Q: What does DFT (r2SCAN) give for Tl₂AgAlF₆ (Fm3̄m)?
A: The Al 3p electron count per atom (filled states) is 0.5, the Al 3p-band center vs. VBM (occupied states) is -5.09 eV, the F 2p electron count per atom (filled states) is 5.7 and the F 2p-band center vs. VBM (occupied states) is -3.63 eV.

Q: What does DFT (r2SCAN) give for Cr2C (Pnnm)?
A: The Cr 3d electron count per atom (filled states) is 5.0, the occupied Cr 3d band center relative to the Fermi level is -2.69 eV, the C 2p electron count per atom (filled states) is 3.4 and the occupied C 2p band center relative to the Fermi level is -4.90 eV.

Q: What does r²SCAN+rVV10 give for P₁₅H (P1̄)?
A: The P 3p electron count per atom (filled states) is 3.3, the P 3p-band center vs. VBM (occupied states) is -3.83 eV, the H 1s electron count per atom (filled states) is 0.9 and the H 1s-band center vs. VBM (occupied states) is -6.05 eV.

Q: What does DFT (r2SCAN) give for LaPtCu₄ (P6̄m2)?
A: The Cu 3d electron count per atom (filled states) is 9.7 and the occupied Cu 3d band center relative to the Fermi level is -3.10 eV.

Q: What does DFT (r2SCAN) give for V₅Ru₂Rh (I4/mmm)?
A: The V 3d electron count per atom (filled states) is 3.9, the occupied V 3d band center relative to the Fermi level is -2.18 eV, the Ru 4d electron count per atom (filled states) is 7.3, the occupied Ru 4d band center relative to the Fermi level is -3.49 eV, the Rh 4d electron count per atom (filled states) is 8.2 and the occupied Rh 4d band center relative to the Fermi level is -3.84 eV.

Q: What does DFT (r2SCAN) give for RbSb2(C2O4)F5 (P212121)?
A: The C 2p electron count per atom (filled states) is 1.9, the C 2p-band center vs. VBM (occupied states) is -6.85 eV, the O 2p electron count per atom (filled states) is 4.7, the O 2p-band center vs. VBM (occupied states) is -3.85 eV, the F 2p electron count per atom (filled states) is 5.6 and the F 2p-band center vs. VBM (occupied states) is -3.78 eV.

Q: What does DFT (r2SCAN) give for CrFe₄ (Fmmm)?
A: The Cr 3d electron count per atom (filled states) is 5.2, the occupied Cr 3d band center relative to the Fermi level is -2.22 eV, the Fe 3d electron count per atom (filled states) is 6.8 and the occupied Fe 3d band center relative to the Fermi level is -2.40 eV.

Task: estimate the r²SCAN+rVV10 result for C₄H₃BrN₂O (P2₁/c).
Answer: C 2p electron count per atom (filled states) 2.3, C 2p-band center vs. VBM (occupied states) -5.85 eV, H 1s electron count per atom (filled states) 0.6, H 1s-band center vs. VBM (occupied states) -6.78 eV, O 2p electron count per atom (filled states) 4.7 and O 2p-band center vs. VBM (occupied states) -3.02 eV

Q: What does DFT (r2SCAN) give for Ho2Te4O11 (C2/c)?
A: The Ho 5d electron count per atom (filled states) is 1.2, the Ho 5d-band center vs. VBM (occupied states) is -3.39 eV, the Te 5s electron count per atom (filled states) is 1.3, the Te 5s-band center vs. VBM (occupied states) is -8.09 eV, the Te 5p electron count per atom (filled states) is 1.9 and the Te 5p-band center vs. VBM (occupied states) is -4.31 eV.

Q: What does DFT (r2SCAN) give for Ti₂PdC (R3̄m)?
A: The Ti 3d electron count per atom (filled states) is 2.8, the occupied Ti 3d band center relative to the Fermi level is -2.55 eV, the Pd 4d electron count per atom (filled states) is 9.3, the occupied Pd 4d band center relative to the Fermi level is -3.43 eV, the C 2p electron count per atom (filled states) is 3.3 and the occupied C 2p band center relative to the Fermi level is -3.63 eV.

Q: What does DFT (r2SCAN) give for Mg₈Au₂Al (Imm2)?
A: The Au 5d electron count per atom (filled states) is 9.8, the occupied Au 5d band center relative to the Fermi level is -5.22 eV, the Al 3p electron count per atom (filled states) is 3.9 and the occupied Al 3p band center relative to the Fermi level is -2.46 eV.

Q: What does DFT (r2SCAN) give for La₂Ni₃AgSn₄ (P4̄m2)?
A: The Ag 4d electron count per atom (filled states) is 9.7, the occupied Ag 4d band center relative to the Fermi level is -5.40 eV, the Sn 5s electron count per atom (filled states) is 1.4, the occupied Sn 5s band center relative to the Fermi level is -7.67 eV, the Sn 5p electron count per atom (filled states) is 2.9 and the occupied Sn 5p band center relative to the Fermi level is -2.79 eV.

Q: What does r²SCAN+rVV10 give for La₃BiPO (P2₁/m)?
A: The La 5d electron count per atom (filled states) is 1.8, the occupied La 5d band center relative to the Fermi level is -2.92 eV, the La 4f electron count per atom (filled states) is 0.2, the occupied La 4f band center relative to the Fermi level is -2.80 eV, the Bi 6s electron count per atom (filled states) is 1.6 and the occupied Bi 6s band center relative to the Fermi level is -10.65 eV.

Task: estimate the DFT (r2SCAN) result for GdY₂PtAu₂In₃ (Amm2).
Answer: Gd 5d electron count per atom (filled states) 2.2, occupied Gd 5d band center relative to the Fermi level -2.52 eV, Gd 4f electron count per atom (filled states) 7.1, occupied Gd 4f band center relative to the Fermi level -5.58 eV, Y 4d electron count per atom (filled states) 2.1 and occupied Y 4d band center relative to the Fermi level -2.47 eV

Task: estimate the DFT (r2SCAN) result for Rh₅Ga₂Al (Pbam).
Answer: Rh 4d electron count per atom (filled states) 8.3, occupied Rh 4d band center relative to the Fermi level -2.59 eV, Ga 4s electron count per atom (filled states) 1.1, occupied Ga 4s band center relative to the Fermi level -7.42 eV, Ga 4p electron count per atom (filled states) 2.1 and occupied Ga 4p band center relative to the Fermi level -4.00 eV

Task: estimate the DFT (r2SCAN) result for Rb2NaNp3O12 (R-3m).
Answer: O 2p electron count per atom (filled states) 4.4 and O 2p-band center vs. VBM (occupied states) -2.39 eV